Simulation summary

At the r2SCAN level, the strontium niobium oxide Sr5Nb4O15 [P-3m1, no. 164] (remark: has imaginary modes) shows an electronic permittivity of 4.50, a refractive index of 2.12, a birefringence of 0.119, a reflectance below the gap of 0.129, an electronic polarisability of 41.1 Å³ per formula unit and a highest polar longitudinal frequency of 877 cm-1.
At the r2SCAN level, the 193Ir Mössbauer resonance in rubidium sodium iridium oxide Rb2NaIrO6 [Fm-3m, no. 225] shows an isomer shift against Ir metal (Ir) of 3.29 mm/s and a quadrupole splitting (Ir) of 0.00 mm/s.
At the WC level, the lithium titanium rhodium germanide LiTiRhGe [F-43m, no. 216] shows a volume of 14 Å³ per atom.
According to r²SCAN+rVV10, SrIrCl6 [C2/c] has a resistivity times mean free path along worst axis of 187 ×10⁻¹⁶ Ω m² and a spin polarisation of current of -100 %.
According to r2SCAN, MgNi5P3 [Cmcm] has a colour CIELAB (L*) of 79, a colour CIELAB (a*) of -1, a colour CIELAB (b*) of 7 and a colour CIELAB (C*) of 7.
According to r2SCAN, ZrTaAg intermetallic [P4/nmm, no. 129] has a resistivity times mean free path along worst axis of 16.1 ×10⁻¹⁶ Ω m².
According to r2SCAN, TaPt9Zn2 intermetallic [P4/mmm, no. 123] has a plasma frequency of 4.05 eV, a rms Fermi velocity of 3.76 ×10⁵ m/s, a resistivity times mean free path of 12.6 ×10⁻¹⁶ Ω m², a lowest plasma frequency of 3.49 eV, a highest plasma frequency of 4.30 eV and a resistivity times mean free path along best axis of 11.0 ×10⁻¹⁶ Ω m².
At the r2SCAN level, K3ScNp2O9 [P-3m1] shows an energy above hull of 12 meV/atom, a cohesive energy of 5.69 eV/atom, a density of 5.95 g/cm³ and a formation energy with spin-orbit coupling of -2.999 eV/atom.
At the r²SCAN with HSE06 band edges level, the As vacancy (V_{As}) in Ca3Ge2As4 [P21/c, no. 14] (4e site at (0.0, 0.56, 0.75), most favorable growth conditions for the defect) (remark: further charges may be stable) shows a formation energy with Fermi level in mid gap of 1.22 eV.
According to r2SCAN, GdAu [Pm-3m] has a colour CIELAB (L*) of 77, a colour CIELAB (a*) of -9, a colour CIELAB (b*) of 21 and a colour CIELAB (C*) of 23.
According to r2SCAN, the manganese iron boride MnFeB [P-1, no. 2] has a mean Bader charge (Mn) of 0.52 e, a mean Bader charge (Fe) of 0.27 e and a mean Bader charge (B) of -0.79 e.
At the r2SCAN level, the (100) face of palladium aluminum oxide Pd2Al2O7 [C2/m, no. 12] shows a surface ionization energy of 7.9 eV.
At the r2SCAN level, rubidium tetrafluoroaluminate [P4/mbm, no. 127] shows a mean Bader charge (Rb) of 0.92 e, a mean Bader charge (Al) of 2.65 e and a mean Bader charge (F) of -0.89 e.
At the r2SCAN level, wurtzite beryllium telluride (temp. 600 K) shows a cubic forces at classical thermal displacements percent of harmonic of 24, a four phonon percent of heat carrying phonons scattering of 27 and a tunnelling percent of conductivity of 0.00.
According to r2SCAN, stannite CZTS has an electrons per atom (filled shells, Cu 3d) of 9.7, a band centre from the valence band top (filled shells, Cu 3d) of -1.90 eV, an electrons per atom (filled shells, Zn 3d) of 10, a band centre from the valence band top (filled shells, Zn 3d) of -7.43 eV, an electrons per atom (filled shells, Sn 5s) of 1.2 and a band centre from the valence band top (filled shells, Sn 5s) of -9.25 eV.
According to r2SCAN, Ba3In2Ga2 [C2/m] has a field gradient Vzz (In) of -11.6 ×10²¹ V/m², a field gradient's asymmetry (In) of 1, a quadrupole coupling size (In) of 217 MHz, a highest NQR line (In) of 33.1 MHz, a field gradient Vzz (Ga) of 3.61 ×10²¹ V/m² and a field gradient's asymmetry (Ga) of 0.47.
According to r2SCAN, F on O's site next to a vacancy of O in Si2N2O [Cmc21] has a transition level above valence band (+3/+1) of 0.19 eV, a transition level above valence band (+1/-1) of 3.13 eV and a transition level above valence band (-1/-2) of 5.26 eV.
According to r2SCAN, the 119Sn Mössbauer resonance in tin ruthenium iridium oxide SnRuIrO6 [P42nm, no. 102] has an isomer shift against CaSnO3 or SnO2 (Sn) of 0.32 mm/s, a quadrupole splitting (Sn) of -0.75 mm/s, a field gradient Vzz (Sn) of 9.10 ×10²¹ V/m² and a field gradient's asymmetry (Sn) of 0.02.
According to HSE06, the H vacancy (V_{H}) in cotunnite-type calcium hydride (4c site (0.36, 0.25, 0.43)) (remark: further charges may be stable) has a transition level above valence band (+1/0) of 2.84 eV, a transition level below conduction band (+1/0) of 1.22 eV, a transition level above valence band (0/-1) of 4.00 eV and a transition level below conduction band (0/-1) of 0.05 eV.
According to r2SCAN, Zr substituting for Ta in TaRh [P21/m] (1 in 16) has a lattice constant a of 2.845 Å, a lattice constant b of 4.587 Å, a lattice constant c of 4.919 Å, a mean distance from the doped site to its 12 nearest neighbours of 2.897 Å and a change in volume per atom of 0.750 %.
According to r²SCAN+rVV10, Pnma Ni2Si(100) on C2/c YNbO4(010) (remark: this method failed a lab check: work of separation) has a work of separation of 1.30 J/m².
At the SCAN+rVV10 level, CdZn2HgS3Se [P1, no. 1] (remark: doubtful: it includes the strain energy of another functional's geometry) shows an energy of formation of -0.7 eV per atom.
According to PBE0, the Ti–Si complex (Ti_{Hf}–Si_{Hf}) in hafnium silicate [I41/amd, no. 141] has a binding energy (positive if they attract) (Si_Hf(+1) + Ti_Hf(0) → Si_Hf–Ti_Hf(+1)) of 0.37 eV, a binding energy (positive if they attract) (Si_Hf(0) + Ti_Hf(0) → Si_Hf–Ti_Hf(0)) of 0.29 eV, a binding energy (positive if they attract) (Si_Hf(0) + Ti_Hf(-1) → Si_Hf–Ti_Hf(-1)) of 0.44 eV, a binding energy (positive if they attract) (Si_Hf(-1) + Ti_Hf(-1) → Si_Hf–Ti_Hf(-2)) of 0.16 eV and a binding energy (positive if they attract) (Si_Hf(-2) + Ti_Hf(-1) → Si_Hf–Ti_Hf(-3)) of -0.30 eV.
According to HSE06, the Ba vacancy (V_{Ba}) in barytocalcite barium calcium carbonate (remark: further charges may be stable) has a transition level above valence band (0/-2) of 1.07 eV and a transition level below conduction band (0/-2) of 5.65 eV.